First-principles data

PbSe, 2D sheet, +2% in-plane biaxial strain; LDA; lowest Γ-point phonon frequency excluding acoustic modes (imaginary reported as negative): -30.26 1/cm
Mg2GeSiN4 (space group Pc); PET-OMAD-S (machine-learned potential); lowest Γ-point phonon frequency excluding acoustic modes (imaginary reported as negative): 181.0 1/cm
AlGa2N3 (space group I-4m2); PBEsol; lowest Γ-point phonon frequency excluding acoustic modes (imaginary reported as negative): 172.4 1/cm; lattice thermal conductivity (κ_xx + κ_yy + κ_zz)/3 at 300 K: 116.6 W/m·K; 300 K lattice thermal conductivity (LTC) transverse to the c axis: 133.6 W/m·K; average κ_L at 300 K (isotopically pure): 127.7 W/m·K
InBN2 (space group P-4m2); PBEsol; lowest Γ-point phonon frequency excluding acoustic modes (imaginary reported as negative): 243.8 1/cm
Ta2BiAgO7 (space group P4/mmm); MACE-MPA-0+D3(BJ) (machine-learned potential); lowest Γ-point phonon frequency excluding acoustic modes (imaginary reported as negative): -169.7 1/cm
rutile GeO2, -1.2% isotropic strain within the (001) plane; PBEsol; lowest Γ-point phonon frequency excluding acoustic modes (imaginary reported as negative): 142.0 1/cm
WGeSi (space group P4/nmm); PBEsol; lowest Γ-point phonon frequency excluding acoustic modes (imaginary reported as negative): 124.9 1/cm; phonon contribution to the basal-plane electrical resistivity at 300 K: 20.11 micro-ohm cm; phonon resistivity ρ_ph parallel to c at T = 300 K: 11.87 micro-ohm cm; electron-phonon interaction constant lambda: 0.114; electron mean free path at 300 K: 26.78 nm
BN (space group F-43m), -1% isotropic strain within the (110) plane; PBEsol; lowest Γ-point phonon frequency excluding acoustic modes (imaginary reported as negative): 1053 1/cm; lattice thermal conductivity (κ_xx + κ_yy + κ_zz)/3 at 300 K: 952.8 W/m·K; average κ_L at 300 K (isotopically pure): 1991 W/m·K; vs experiment: unstrained BN (cubic, F-43m): thermal conductivity = 740 W/(m K) (296 K)
rutile OsO2, (001) plane strained biaxially by +3%, remaining dimensions unchanged; r2SCAN; lowest Γ-point phonon frequency excluding acoustic modes (imaginary reported as negative): 153.7 1/cm
B4 MgSe, +1% isotropic strain within the (0001) plane; PBEsol; lowest Γ-point phonon frequency excluding acoustic modes (imaginary reported as negative): 55.86 1/cm; lattice thermal conductivity (κ_xx + κ_yy + κ_zz)/3 at 300 K: 17.49 W/m·K; 300 K lattice thermal conductivity (LTC) transverse to the c axis: 16.61 W/m·K; lattice thermal conductivity κ_L along c at 300 K: 19.27 W/m·K; average κ_L at 300 K (isotopically pure): 18.74 W/m·K
AlNbWC (space group P-6m2); SevenNet-l3i5 (machine-learned potential); lowest Γ-point phonon frequency excluding acoustic modes (imaginary reported as negative): 48.27 1/cm
NbZr2CN2 (space group P-3m1); SevenNet-0 (machine-learned potential); lowest Γ-point phonon frequency excluding acoustic modes (imaginary reported as negative): 104.6 1/cm
Al2InN3 (space group Immm); PET-MAD-S 1.6 (machine-learned potential); lowest Γ-point phonon frequency excluding acoustic modes (imaginary reported as negative): -132.4 1/cm
MoVN2 (space group Imm2); PET-OMat-S (machine-learned potential); lowest Γ-point phonon frequency excluding acoustic modes (imaginary reported as negative): 287.6 1/cm
InB2N2P (space group P3m1); PET-OMat-S (machine-learned potential); lowest Γ-point phonon frequency excluding acoustic modes (imaginary reported as negative): -48.64 1/cm
Nb2TaTi (space group P4mm); AM05; lowest Γ-point phonon frequency excluding acoustic modes (imaginary reported as negative): 96.62 1/cm
ScAlAs2 (space group P-4m2); PBEsol; lowest Γ-point phonon frequency excluding acoustic modes (imaginary reported as negative): 61.52 1/cm
infinite-layer CuCaO2, under 10 GPa; r2SCAN; lowest Γ-point phonon frequency excluding acoustic modes (imaginary reported as negative): 173.9 1/cm
hexagonal close-packed Ag, -0.5% isotropic strain within the (0001) plane; PBEsol; lowest Γ-point phonon frequency excluding acoustic modes (imaginary reported as negative): 71.67 1/cm; phonon contribution to the basal-plane electrical resistivity at 300 K: 1.979 micro-ohm cm; phonon resistivity ρ_ph parallel to c at T = 300 K: 1.880 micro-ohm cm; electron-phonon interaction constant lambda: 0.143; electron mean free path at 300 K: 44.93 nm; vs experiment: unstrained Ag (Fm-3m): resistivity = 1.59 μΩ cm (bulk), electron–phonon coupling constant = 0.1 (point-contact (transport-like) lambda, free-electron model, point-contact spectroscopy); unstrained Ag (fcc, Fm-3m): resistivity = 1.6 μΩ cm (293 K)
NiIrRu2 (space group P3m1); PBEsol; lowest Γ-point phonon frequency excluding acoustic modes (imaginary reported as negative): 108.9 1/cm; phonon contribution to the basal-plane electrical resistivity at 300 K: 9.178 micro-ohm cm; phonon resistivity ρ_ph parallel to c at T = 300 K: 10.15 micro-ohm cm; electron-phonon interaction constant lambda: 0.330; electron mean free path at 300 K: 6.882 nm
beta-Sn (space group I41/amd), at 3 GPa; LDA; lowest Γ-point phonon frequency excluding acoustic modes (imaginary reported as negative): 47.80 1/cm
AlGaCu2O4 (space group P-3m1); PBEsol; lowest Γ-point phonon frequency excluding acoustic modes (imaginary reported as negative): 61.99 1/cm; average electronic part of the relative permittivity: 5.787
alpha-Ti (space group P63/mmc), +0.8% biaxial strain in the (0001) plane; PBEsol; lowest Γ-point phonon frequency excluding acoustic modes (imaginary reported as negative): 130.5 1/cm
AlGa2P2Sb (space group I-4m2); LDA; lowest Γ-point phonon frequency excluding acoustic modes (imaginary reported as negative): 64.78 1/cm